First-principles data

With r2SCAN+rVV10, we obtain for WO2I2·H2O (Pmn21) a volume of 19 Å³ per atom.
With PET-OMAD-S (machine-learned potential), we obtain for ZrMoNb2N4 (P-6m2) a lowest optical phonon at the zone centre (negative if imaginary) of 116.0 cm⁻¹.